Ga<sub>2</sub>MgGe (P4/mmm) by r2SCAN meta-GGA => magnesium electric field gradient (V<sub>zz</sub>) 0.37 ×10²¹ V/m², EFG asymmetry parameter η at the Mg site 0.00, size of the Mg NMR quadrupolar coupling C<sub>Q</sub> 1.79 MHz, Mg NQR frequency ν<sub>NQR</sub> (highest line) 0.537 MHz, gallium electric field gradient (V<sub>zz</sub>) -1.93 ×10²¹ V/m², EFG asymmetry parameter η at the Ga site 0.43